Simulation summary

Formula; Space group; Method; Unit cell volume [Å³]; Number of formula units Z; Volume per atom [Å³]
As4 Ga1 In4 P1; Imm2, no. 44; MACE-MPA-0+D3(BJ) (machine-learned potential); 538.8; 2; 26.94